DFT results

1. SrHgGeSe4 (Ama2): r2SCAN+rVV10 conventional cell volume 777.8 Å³, number of atoms in the cell 28
2. Cu2HgSnSSe3 (Cm): PET-MAD-S 1.6 (machine-learned potential) conventional cell volume 381.5 Å³, number of atoms in the cell 16
3. SrSn2O3 (P4/nmm, no. 129): rev-vdW-DF2 conventional cell volume (12 atoms) 256.6 Å³
4. MgRuP2 (R3m, no. 160): PET-MAD-S 1.6 (machine-learned potential) conventional cell volume (hexagonal axes, Z = 3) 244.8 Å³
5. Cr2GaGe (I4/mmm, no. 139): r2SCAN meta-GGA conventional cell volume (Z = 2) 118.3 Å³
6. TiWNiAl (F-43m): r2SCAN meta-GGA conventional cell volume (Z = 4) 226.4 Å³, volume per atom 14.15 Å³
7. Pd5CaSe (P4/mmm, no. 123): MACE-MPA-0 (machine-learned potential) conventional cell volume 124.0 Å³, number of atoms in the cell 7, volume per atom 17.72 Å³
8. YScBN3 (I4mm, no. 107): DFT (PBEsol) conventional cell volume 140.2 Å³, number of atoms in the cell 12
9. BaAg2GeS4 (I-42m): HSE06 hybrid DFT conventional cell volume (Z = 2) 382.6 Å³
10. ZnSbP (P3m1, no. 156): rVV10 conventional cell volume 64.37 Å³, number of atoms in the cell 3
11. Ti3Zn (Pm-3m): DFT (PBEsol) conventional cell volume 62.12 Å³, number of formula units Z 1
12. GaAl2P3 (P3m1, no. 156): PET-OMAD-S (machine-learned potential) conventional cell volume 122.1 Å³, number of atoms in the cell 6, volume per atom 20.35 Å³
13. LiEuPb (P63mc, no. 186): PBE+U conventional cell volume (Z = 8) 694.8 Å³, volume per atom 28.95 Å³
14. Y3LuO (Pm-3m, no. 221): OFR2 conventional cell volume 115.8 Å³, number of atoms in the cell 5
15. Pb2CN2Cl2 (C2/m, no. 12): DFT (PBEsol) conventional cell volume 291.2 Å³, number of atoms in the cell 14
16. tungsten diboride (WB2) (Pmmn, no. 59): r2SCAN meta-GGA conventional cell volume (Z = 2) 57.24 Å³